We ran HSE06 on HfZr₃N₄Se₂ (space group Cm) and found that its average distance between Hf and its 4 nearest neighbours is 2.135 Å and its average distance between Zr and its 4 nearest neighbours is 2.146 Å.